DFT results

hexagonal InGaSe2 (P-6m2, No. 187) / MACE-MPA-0+D3(BJ) (machine-learned potential) / cell volume 219.8 Å³ / number of formula units Z 2
orthorhombic BaNiSn4 (Cmcm, No. 63) / r2SCAN meta-GGA / cell volume 613.7 Å³ / number of formula units Z 4
orthorhombic Sr2FeO3 (Immm, No. 71) / r2SCAN meta-GGA (remark: doubtful) / cell volume 179.5 Å³ / number of formula units Z 2
CaHf2Pt2 (I4/mmm) / MS-B86bl / cell volume 224.6 Å³ / number of atoms in the cell 10 / volume per atom 22.46 Å³
monoclinic Cs4CrReP4 (C2/m, No. 12) / r2SCAN+rVV10 / cell volume 1293 Å³ / number of formula units Z 4
Ta3Mo4 (R-3m) / r2SCAN meta-GGA / cell volume (hexagonal axes, Z = 3) 346.8 Å³
monoclinic Na5SbO5 (C2/m, No. 12) / N12 / cell volume 284.3 Å³ / number of formula units Z 2 / volume per atom 12.92 Å³
PbGeSSe (Pmm2) / DFT (PBE) / cell volume (Z = 1) 106.9 Å³